First-principles data

Task: estimate the r2SCAN+rVV10 result for amorphous Hf76Ge24 oxide (remark: a learned potential made the glass).
Answer: S<sub>vib</sub>(300 K) 2.41 k_B per atom and zero-point energy (ZPE) 70.2 meV atom⁻¹

Task: estimate the r²SCAN result for Fe<sub>65</sub>Hf<sub>19</sub>B<sub>16</sub> metallic glass (remark: a learned potential made the glass).
Answer: S<sub>vib</sub>(300 K) 3.46 k_B per atom and zero-point energy (ZPE) 43.2 meV atom⁻¹

Task: estimate the r2SCAN+rVV10 result for a-Ga<sub>0.3</sub>Se<sub>0.7</sub> (remark: a learned potential made the glass).
Answer: S<sub>vib</sub>(300 K) 4.76 k_B per atom and zero-point energy (ZPE) 27.4 meV atom⁻¹

Task: estimate the r2SCAN+rVV10 result for a-HfO<sub>2</sub>-Y<sub>2</sub>O<sub>3</sub>-SiO<sub>2</sub> (22.8 mol% SiO<sub>2</sub> and 19.8 mol% Y<sub>2</sub>O<sub>3</sub>, balance HfO<sub>2</sub>) (remark: a learned potential made the glass).
Answer: S<sub>vib</sub>(300 K) 2.35 k_B per atom and zero-point energy (ZPE) 72.1 meV atom⁻¹

Q: What does r2SCAN+rVV10 give for amorphous Ga<sub>2</sub>O<sub>3</sub>/Al<sub>2</sub>O<sub>3</sub>-doped ZnO (6.7 mol% Ga<sub>2</sub>O<sub>3</sub> and 5.6 mol% Al<sub>2</sub>O<sub>3</sub>) (remark: a learned potential made the glass)?
A: The S<sub>vib</sub>(300 K) is 2.67 k_B per atom and the zero-point energy (ZPE) is 62.9 meV atom⁻¹.

Task: estimate the r2SCAN+rVV10 result for a-Hf<sub>0.45</sub>Zr<sub>0.23</sub>Si<sub>0.18</sub>Al<sub>0.14</sub>O<sub>1.33</sub>N<sub>0.4</sub> (remark: a learned potential made the glass).
Answer: S<sub>vib</sub>(300 K) 2.14 k_B per atom and zero-point energy (ZPE) 77.8 meV atom⁻¹

Task: estimate the r2SCAN+rVV10 result for a-Sn<sub>0.69</sub>Zn<sub>0.31</sub>O<sub>1.69</sub> (remark: a learned potential made the glass).
Answer: S<sub>vib</sub>(300 K) 2.48 k_B per atom and zero-point energy (ZPE) 66.2 meV atom⁻¹

Q: What does r2SCAN+rVV10 give for a-B<sub>0.51</sub>N<sub>0.41</sub>H<sub>0.08</sub> (2.849 g/cc) (remark: a learned potential made the glass)?
A: The S<sub>vib</sub>(300 K) is 0.636 k_B per atom and the zero-point energy (ZPE) is 158 meV atom⁻¹.